{"formula": "CaO(100) (Fm3̄m)/Ca₃Ti₂O₇(100) (Cmc2₁) stack", "xc": "r2SCAN+rVV10", "W_sep [J/m2]": 0.82, "shortest interatomic distance across the interface [Å]": 2.31, "interface dipole (ID) [eV]": -0.08}